r²SCAN predicts that AgPd9Y2 (P4/mmm) has a reflectance (450 nm) of 54 %, a reflectance (550 nm) of 48 %, a reflectance (633 nm) of 45 % and a reflectance (650 nm) of 46 %. r²SCAN gives HfTa4Mn5 (P4/mmm) a reflectance (450 nm) of 59 %, a reflectance (550 nm) of 58 %, a reflectance (633 nm) of 57 % and a reflectance (650 nm) of 57 %. r2SCAN+rVV10 predicts that Pa3CeRb4S12 (Im-3m) has a reflectance (450 nm) of 22 %, a reflectance (550 nm) of 26 %, a reflectance (633 nm) of 25 % and a reflectance (650 nm) of 24 %. r²SCAN predicts that Ag3MgSc4 (Pmmm) has a reflectance (450 nm) of 44 %, a reflectance (550 nm) of 43 %, a reflectance (633 nm) of 49 % and a reflectance (650 nm) of 50 %. r²SCAN gives Y3Ag2Si4 (C2/m) a reflectance (450 nm) of 46 %, a reflectance (550 nm) of 49 %, a reflectance (633 nm) of 48 % and a reflectance (650 nm) of 48 %. r²SCAN gives pyrite-type OsTe2 a reflectance (450 nm) of 47 %, a reflectance (550 nm) of 47 %, a reflectance (633 nm) of 44 % and a reflectance (650 nm) of 43 %. r²SCAN gives Mn4ZrMg (F-43m) a reflectance (450 nm) of 53 %, a reflectance (550 nm) of 56 %, a reflectance (633 nm) of 62 % and a reflectance (650 nm) of 62 %. r²SCAN gives Pu(BH4)2 (R-3m) a reflectance (450 nm) of 9 %, a reflectance (550 nm) of 9 %, a reflectance (633 nm) of 11 % and a reflectance (650 nm) of 11 %. r²SCAN predicts that Cu8Mg3Ge (R3m) has a reflectance (450 nm) of 64 %, a reflectance (550 nm) of 69 %, a reflectance (633 nm) of 69 % and a reflectance (650 nm) of 69 %. r²SCAN predicts that ordered Mg1.5Zn0.5Pt (Cmmm) has a reflectance (450 nm) of 72 %, a reflectance (550 nm) of 77 %, a reflectance (633 nm) of 82 % and a reflectance (650 nm) of 82 %. r²SCAN predicts that WTaGe (P-62m) has a reflectance (450 nm) of 54 %, a reflectance (550 nm) of 57 %, a reflectance (633 nm) of 55 % and a reflectance (650 nm) of 54 %. r²SCAN predicts that Pd4YCaGe2 (P-6m2) has a reflectance (450 nm) of 31 %, a reflectance (550 nm) of 37 %, a reflectance (633 nm) of 58 % and a reflectance (650 nm) of 59 %.